First-principles data

Zn2Co2Ce3 in C2/m, at a pressure of 6 GPa; DFT (r2SCAN); longest Ce–X distance (X = first-shell neighbor): 2.976 Å; relative volume change: -10.81 %